Simulation summary

We ran r²SCAN+U on Zn3CoO4 (Pmn21) and found that its vibrational entropy (50 K) is 13.6 J/(mol K), its vibrational entropy (100 K) is 48.8 J/(mol K), its vibrational entropy (200 K) is 117.6 J/(mol K), its vibrational entropy (298 K) is 176.0 J/(mol K), its vibrational entropy (600 K) is 298.4 J/(mol K) and its vibrational entropy (1000 K) is 396.8 J/(mol K).